{"formula": "magnesium germanium phosphide", "sg": "I-42d", "xc": "HSE06+D3", "conventional cell volume (16 atoms) [Å³]": 339.4}